Computed values

## ZnBa3ON2 (P4/mmm, No. 123), La-on-Ba substitution (LaBa), site 2h at 0.5 0.5 0.28
r2SCAN with HSE06 band edges results
remark: further charges may be stable
transition level above valence band (+1/0): 1.29 eV
transition level below conduction band (+1/0): 0.00 eV

## Al4Y6CdMg (P4/mmm, No. 123)
MACE-MPA-0 (machine-learned potential) results
volume: 25 Å³/atom

## Cu3W2O9 (Pnma)
r2SCAN+U results
density: 5.97 g/cm³
energy above competing phases: 49 meV/atom

## Ni2CoZr (P4/mmm, No. 123)
r2SCAN results
site moments (Zr): -0.16 μB
site moments (Co): 0.88 μB
site moments (Ni): 0.16 μB

## Zn4Y6CdMg (P4/mmm, No. 123)
PBEsol results
volume: 23 Å³/atom

## Y(CH3ON)2(HCO2)3 (C2, No. 5)
r2SCAN results
isochoric specific heat at 298 K: 0.957 J/(g K)

## ZrIr3 on top of ZnO (000-1)
r2SCAN results
interface energy: -0.01 J/m²

## Ag2CdSnS2Se2 (C2), neutral Ag vacancy, 32-atom cell
rev-vdW-DF2 results
calculated widest gap near the Fermi level: 0.222 eV
calculated gap between filled and empty levels: 0.000 eV

## Tm2PrCs3Se6 (C2/m, No. 12)
r2SCAN+rVV10 results
electron density of states mass: 1.2 m_e
effective density of conduction states at 300 K: 3.2e+19 per cm³
distance to the next conduction band: 0.49 eV
hole mass: 0.78 m_e
hole density of states mass: 1.5 m_e
effective density of valence states at 300 K: 4.4e+19 per cm³

## TiGaMgO4 (P4122, No. 91)
r2SCAN+U results
largest spin moment within a sphere: 0.67 μB
mean spin splitting in the top 1 eV of filled states: 0.059 eV
mean spin splitting in the bottom 1 eV of empty states: 0.017 eV
best other order less best altermagnet: 0.2 meV per magnetic atom

## CuMg(SO4)2 (P21/c)
r2SCAN+U results
energy above hull: 0.0 meV/atom
density: 3.36 g/cm³

## (100) ordered Ga0.5Al0.5P surface (C2/m, No. 12), 6.4 Å film
HSE12s results
surface electron affinity: 2.9 eV

## Au4La2Ge3Sb (P-4m2, No. 115)
r2SCAN results
density: 10.5 g/cm³

## LaYPt2 (Amm2)
r2SCAN results
states at the Fermi level: 0.64 per eV per atom

## InPrO3 (Pnma, No. 62), self-trapped hole polaron
r2SCAN results
trapping energy: 0.27 eV
level above valence band: 1.46 eV
distortion energy: 1.19 eV

## AlRu4Ti5 (P4/mmm, No. 123)
r2SCAN results
elastic constant (C11): 376 GPa
elastic constant (C12): 110 GPa
elastic constant (C13): 138 GPa
elastic constant (C33): 270 GPa
elastic constant (C44): 98.7 GPa
elastic constant (C66): 99.6 GPa

## La3HfBi5 (P63/mcm)
r2SCAN+rVV10 results
colour CIELAB (L*): 77
colour CIELAB (a*): -1
colour CIELAB (b*): 1
colour CIELAB (C*): 1

## PtAl2Fe9 (P-3m1, No. 164)
PBEsol results
density of states within about 0.4 eV of the Fermi level: 1.027 states/eV per atom
spin polarisation near the Fermi level: -10.30 %
largest spin moment on one atom: 2.279 μB

## BaCrP2O7 (P-1)
r2SCAN+U shifted to the HSE06 gap results
refractive index at long wavelengths: 1.67
electronic permittivity: 2.77
refractive index at 589 nm: 1.68
birefringence at long wavelengths: 0.019
birefringence at 589 nm: 0.020
Abbe number: 75

## Ga5PtBa2 (Cmcm, No. 63)
r2SCAN results
electrons per atom (filled shells, Ba 5p): 5.9
band centre from the Fermi level (filled shells, Ba 5p): -13.38 eV
electrons per atom (filled shells, Pt 5d): 9.2
band centre from the Fermi level (filled shells, Pt 5d): -2.85 eV
electrons per atom (filled shells, Ga 4s): 1.3
band centre from the Fermi level (filled shells, Ga 4s): -5.96 eV

## SnHfS3Te (P3m1, No. 156)
rVV10 results
elastic constant C33: 35.56 GPa
elastic constant C44: 4.32 GPa
Poisson's ratio (Hill average): 0.325

## AuAg2Sn (P3m1)
LDA results
remark: doubtful: it includes the strain energy of another functional's geometry
formation energy: 0.1 eV/atom

## Cu2YKO4 (P4/mmm, No. 123)
r2SCAN results
rms displacement at 298 K (K, c): 0.093 Å
rms displacement at 298 K (K, perpendicular to c): 0.110 Å
rms displacement at 298 K (Y, c): 0.081 Å
rms displacement at 298 K (Y, perpendicular to c): 0.064 Å
rms displacement at 298 K (Cu, c): 0.088 Å
rms displacement at 298 K (Cu, perpendicular to c): 0.060 Å

## Sc2Ru3Al2 (C2/m)
r2SCAN results
nearest neighbours (Ru–Ru): 2.48 Å
nearest neighbours (Ru–Al): 2.54 Å
nearest neighbours (Sc–Ru): 2.71 Å